DFT results

| formula | space group | system | method | remark | result |
|---|---|---|---|---|---|
| PdCuAu4 | C2/m | - | r²SCAN | - | enthalpy of formation -0.04 eV per atom |
| BeHg3S4 | I-42m | - | B3LYP | - | computed band gap Eg 1.67 eV |
| Gd2Te2O7 | Fd-3m | - | HSE06, on the structure from r²SCAN, of the electrons alone, at long wavelengths | - | birefringence Δn calculated with HSE06 0.000; n_HSE06 2.452 |
| Co2RhPd | P4/mmm | - | r²SCAN+SOC | - | magnetic polarization J (spin only) 1.24 T |
| HfTa3Si2 | Fmm2 | (110) surface, 8.8 Å film | r²SCAN+SOC | doubtful: it includes the strain energy of another functional's geometry | γ_surf 2.54 J m⁻² |
| BaCaBiH | P-6m2 | - | HSE06 | - | computed band gap Eg 1.08 eV |
| Ge4Se9 | Pca2_1 | As replacing Se (As_Se), Wyckoff site 4a, (x, y, z) = (0.15, 0.3, 0.09), atomic chemical potentials minimizing the defect formation energy | r²SCAN+rVV10 with HSE06 band edges | - | defect formation energy of the +1 charge state for EF at the valence band edge 0.88 eV; defect formation energy of the 0 charge state for EF at the valence band edge 1.53 eV; defect formation energy of the -1 charge state for EF at the valence band edge 2.89 eV |
| CsHgCl2 | I4/mmm | - | r²SCAN+rVV10 | - | computed band gap Eg 0.00 eV |